| Crystal | Space group | System | Method | Moment within spheres of topmost atoms (Fe) [μB] |
|---|---|---|---|---|
| CaFe4Al8 | I4/mmm | (110) surface, ending in half a plane of CaFe2 over 2 Al | r2SCAN | 2.74 |